Simulation summary

monoclinic Cu4FeGe2S7 in C2 / r²SCAN / net moment m per formula unit 0.00 Bohr magnetons
hexagonal B6Gd2Ir6Os3 in P6/mmm / r²SCAN (remark: the magnetic order is undecided) / total magnetic moment 12.94 μB per formula unit
tetragonal AgRh5Sn2 in I4_1/amd / GGA-PBEsol / total magnetic moment per formula unit 0.00 μB
triclinic Al4La12Mn3Se28 in P1 / r²SCAN (remark: the magnetic order is undecided) / magnetic moment 3.00 μB per formula unit
orthorhombic FeIr3V2 in Cmmm / AM05 (remark: doubtful; another spin order may be lower) / total spin moment per formula unit 0.6 μB
orthorhombic Au3O6Y in Pmmn / r²SCAN / total spin moment per formula unit 0.00 μB
tetragonal Te3Ti in P4/mmm / r²SCAN (remark: another spin order may be lower) / magnetic moment 1.97 μB/formula unit
orthorhombic BiLi5O in Pna2_1 / r²SCAN+rVV10 / magnetic moment 0.00 μB/formula unit
monoclinic As5Cr3KO19 in Cm / r²SCAN (remark: another spin order may be lower) / net moment 5.99 μB/formula unit
orthorhombic La2MgNiO5 in Pnma / r²SCAN+U / total spin moment per formula unit 0.00 μB
orthorhombic AgNa2O4P in Pmn2_1 / HSE / magnetic moment 0.00 μB per formula unit
orthorhombic AlCrW2 in Immm / r²SCAN / magnetic moment 0.00 μB per formula unit
NaCu4Rh8O16 in P-6m2 / r²SCAN (remark: the magnetic order is undecided) / total spin moment per formula unit 2.99 μB
orthorhombic Ge5Mn3Zn2 in P2_12_12_1 / r²SCAN / magnetic moment 0.00 μB per formula unit
LiBH4 in Pnma / r²SCANh / total magnetic moment 0.00 μB/formula unit
cubic CdIr2O4 in Fd-3m / r²SCAN / total magnetic moment 0.00 μB/formula unit
tetragonal Al6MnSr in P4/mmm / DFT-LDA (remark: another spin order may be lower) / magnetic moment 2.25 μB/formula unit
orthorhombic SSi in Cmcm / r²SCAN / net magnetic moment 0.00 μB per formula unit
tetragonal BaO6Ru2Sr in P4/mmm / GGA-PBE (remark: doubtful) / magnetic moment per formula unit 3.58 μB
cubic Rb3S3Sb in P2_13 / HSEsol / magnetic moment 0.00 μB per formula unit
orthorhombic AlNi2Pd4Si5 in Pmc2_1 / r²SCAN / magnetic moment per formula unit 0.00 μB
tetragonal As2Fe2Na in I4/mmm / GGA-PBEsol (remark: other calculations of this phase find no net moment) / magnetic moment 2.57 μB/formula unit
tetragonal Ge2LaNb2 in I4/mmm / r²SCAN / total magnetic moment per formula unit 0.00 μB
orthorhombic CaFe2Si2 in Fmmm / HSEsol (remark: another spin order may be lower) / magnetic moment 5.08 μB per formula unit